Calculated properties

Task: estimate the DFT (r2SCAN) result for the (21-30) surface of ThNi2Ir3 [P6/mmm] (no spin).
Answer: workfunction 4.1 eV